Computed values

r²SCAN+rVV10 run on a-Ti₀.₈Nb₀.₁₄Pb₀.₀₆O₂.₀₁ (remark: a learned potential made the glass) finished: vibrational entropy at 300 K = 2.16 k_B per atom, zero-point energy = 72.8 meV atom⁻¹
r2SCAN meta-GGA run on Ta3Ga2N in P4132 finished: convex hull distance ΔE_hull = 52 meV atom⁻¹, cohesive energy of the solid = 6.34 eV per atom, N(EF) = 0.26 per eV per atom, γ_bare = 3.66 mJ/(mol K²), mass per unit volume = 13.6 g/cc, formation energy E_f calculated with spin–orbit coupling (SOC) = -0.620 eV per atom
DFT (PBEsol) run on TiTaNb2 in Fm-3m finished: lowest optical-branch frequency at the BZ center (negative for an imaginary mode) = 127.3 1/cm, orientation-averaged linear thermal expansion coefficient αL(300 K) = 8.204 10⁻⁶/K, mode-averaged Grüneisen parameter at T = 300 K = 1.716, CP(T = 300 K) = 101.96 J/(mol K), entropy at 298.15 K = 155.60 J/(mol K)
r²SCAN+rVV10 run on La₅BiTe₄ in I4/mmm finished: convex hull distance ΔE_hull = 3 meV atom⁻¹, cohesive energy of the solid = 5.11 eV per atom, N(EF) = 0.61 per eV per atom, γ_bare = 14.5 mJ/(mol K²), mass per unit volume = 6.86 g/cc, formation energy E_f calculated with spin–orbit coupling (SOC) = -1.733 eV per atom